DFT-PBE predicts that C2N2O2Sr [Fdd2] has a formation energy from the elements of -1.14 eV/atom.
r²SCAN+rVV10 predicts that CsIr2Sb2 [I4/mmm] has a formation energy from the elements of -0.37 eV/atom.
r²SCAN+D4 gives (H2SO4)2(N3S4)(HSO4) [P1] a formation energy from the elements of -0.79 eV/atom.
DFT-r2SCAN predicts that BaTiO3 [Cmc21] has a formation energy from the elements of -3.41 eV/atom. In the lab, BaTiO3 (P4mm) shows a formation enthalpy of -1659.8 kJ/mol (298 K).
DFT-PBEsol gives WC-type NbN [P-6m2] a formation energy from the elements of -1.33 eV/atom. As measured, NbN (phase not stated) has a formation enthalpy of -237.7 kJ/mol (298 K).
r²SCAN+U gives CoF2 [P-31m] a formation energy from the elements of -2.33 eV/atom. As measured, CoF2 (P42/mnm) has a formation enthalpy of -2.32 eV/atom (298.15 K).
DFT-r2SCAN predicts that In11Sr3 [Immm] has a formation energy from the elements of -0.42 eV/atom.
DFT-PBE gives B6Ca2Pd9 [P6/mmm] a formation energy from the elements of -0.28 eV/atom.
DFT-PBE gives GdHSe [P-6m2] a formation energy from the elements of -1.45 eV/atom.
DFT-r2SCAN gives CSTi2 [P6_3/mmc] a formation energy from the elements of -1.47 eV/atom.
DFT-PBEsol gives F8Pb3Sr [Pm-3m] a formation energy from the elements of -2.76 eV/atom.
r²SCAN+D3 predicts that rhombohedral Bi2Te3 has a formation energy from the elements of -0.27 eV/atom. Experiment gives it a formation enthalpy of -77.4 kJ/mol (298 K).
DFT-r2SCAN gives Fe8Li6MnO16 [P1] a formation energy from the elements of -1.87 eV/atom.
DFT-r2SCAN predicts that SiU [Cmcm] has a formation energy from the elements of -0.23 eV/atom. Measurements on SiU (phase not stated) find a formation enthalpy of -19.2 kcal/mol (298 K).
DFT-PBEsol predicts that LuRh2B2 [I4/mmm] has a formation energy from the elements of -0.71 eV/atom.
r²SCAN+rVV10 gives Ga(SO4)F [P1] a formation energy from the elements of -1.88 eV/atom.